Simulation summary

[hybrid DFT (HSE06)] CoNa2O3 [No. 36]: magnetic moment = 0.00 μB/formula unit